{"formula": "In2GaAl2P5", "sg": "#8", "xc": "GFN1-xTB (tight binding)", "volume of the unit cell [Å³]": 466.7, "number of atoms in the cell": 20, "volume per atom [Å³]": 23.34}
{"formula": "SrBiSe3", "sg": "#12", "xc": "r²SCAN", "unit-cell volume [Å³]": 659.5, "number of atoms in the cell": 20}
{"formula": "MgNbN2", "sg": "#166", "xc": "PBEsol", "cell volume V (hexagonal axes) [Å³]": 123.6, "number of atoms in the cell": 12}
{"formula": "L21 Pd2TiIn", "xc": "r²SCAN", "cell volume V (16 atoms) [Å³]": 262.7}
{"formula": "CsH3Cu2S2O10", "sg": "#12", "xc": "SevenNet-0 (machine-learned potential)", "volume of the conventional unit cell [Å³]": 490.2, "number of formula units Z": 2}
{"formula": "W2MoS4Se2", "sg": "#8", "xc": "rev-vdW-DF2", "unit cell volume (18 atoms) [Å³]": 338.7, "volume per atom [Å³]": 18.81}
{"formula": "Ca3Al2GeAs", "sg": "#44", "xc": "r²SCAN", "conventional cell volume [Å³]": 341.0, "number of formula units Z": 2, "volume per atom [Å³]": 24.36}
{"formula": "SnPb4S5", "sg": "#166", "xc": "r²SCAN", "unit cell volume (hexagonal axes, 30 atoms) [Å³]": 787.4}
{"formula": "YScAlN3", "sg": "#8", "xc": "PBEsol", "conventional cell volume [Å³]": 270.8, "number of atoms in the cell": 24}
{"formula": "chromium(II) sulfide", "sg": "#194", "xc": "SevenNet-0 (machine-learned potential)", "remark": "not the ground state", "cell volume (4 atoms) [Å³]": 58.38, "volume per atom [Å³]": 14.59}
{"formula": "Dy3Co11B4", "sg": "#191", "xc": "PBE", "cell volume (18 atoms) [Å³]": 212.6}
{"formula": "FeCrBr4", "sg": "#14", "xc": "r2SCAN+U+rVV10", "cell volume V (12 atoms) [Å³]": 310.3}
{"formula": "TiMoS4", "sg": "#6", "xc": "LDA", "conventional cell volume [Å³]": 101.2, "number of formula units Z": 1}
{"formula": "WMoB", "sg": "#69", "xc": "r²SCAN", "volume of the conventional unit cell (24 atoms) [Å³]": 294.0}
{"formula": "lacunar spinel GaMo4S8", "sg": "#216", "xc": "vdW-DF2", "unit cell volume [Å³]": 1030, "number of formula units Z": 4}
{"formula": "Pt3Se4S2", "sg": "#12", "xc": "rVV10", "conventional cell volume (Z = 2) [Å³]": 378.3, "volume per atom [Å³]": 21.02}
{"formula": "Cd6Mg2S3Se5", "sg": "#160", "xc": "PBEsol", "volume of the unit cell (hexagonal axes) [Å³]": 997.5, "number of formula units Z": 3, "volume per atom [Å³]": 20.78}
{"formula": "wurtzite lanthanum nitride", "xc": "r²SCAN", "volume of the conventional unit cell (Z = 2) [Å³]": 88.60}
{"formula": "Ti3C2N", "sg": "I4/mmm", "xc": "MS-PBEl", "volume of the unit cell (12 atoms) [Å³]": 120.0}
{"formula": "YCu2ScTe4", "sg": "#10", "xc": "r2SCAN+rVV10", "unit cell volume (8 atoms) [Å³]": 214.3, "volume per atom [Å³]": 26.79}
{"formula": "RbGeP", "sg": "#160", "xc": "PBEsol", "unit cell volume (hexagonal axes, Z = 3) [Å³]": 236.5, "volume per atom [Å³]": 26.28}
{"formula": "RuCd2", "sg": "#140", "xc": "HSE06", "volume of the unit cell (Z = 4) [Å³]": 229.0}
{"formula": "C20H22CuN4O8", "sg": "P-1", "xc": "r2SCAN+rVV10", "conventional cell volume (55 atoms) [Å³]": 476.9}
{"formula": "Rb2KCu2Cl7", "sg": "#139", "xc": "r2SCAN+U+rVV10", "unit cell volume [Å³]": 594.7, "number of formula units Z": 2, "volume per atom [Å³]": 24.78}
{"formula": "HgPSe3", "sg": "#15", "xc": "r2SCAN+D3(BJ)", "volume of the conventional unit cell [Å³]": 1020, "number of atoms in the cell": 40}
{"formula": "Fe2Pt3Ni", "sg": "#123", "xc": "EAM (force field)", "unit-cell volume (6 atoms) [Å³]": 76.52}
{"formula": "Bi3InS6", "sg": "#160", "xc": "HSE06+D3", "unit cell volume (hexagonal axes) [Å³]": 714.6, "number of atoms in the cell": 30}
{"formula": "Ca2InSbO6", "sg": "#146", "xc": "PBEsol+D3(BJ)", "cell volume (hexagonal axes) [Å³]": 384.5, "number of atoms in the cell": 30, "volume per atom [Å³]": 12.82}
{"formula": "Ba4As5P7", "sg": "#1", "xc": "r²SCAN", "conventional cell volume [Å³]": 432.5, "number of formula units Z": 1}
{"formula": "YSiH", "sg": "#63", "xc": "r²SCAN", "unit cell volume [Å³]": 180.4, "number of formula units Z": 4}
{"formula": "AuScBr4", "sg": "#12", "xc": "PBE+D3(BJ)", "unit-cell volume (12 atoms) [Å³]": 351.6}
{"formula": "magnesium chromite", "sg": "#141", "xc": "rigid-ion Morse (force field)", "remark": "doubtful", "unit-cell volume [Å³]": 295.5, "number of atoms in the cell": 28}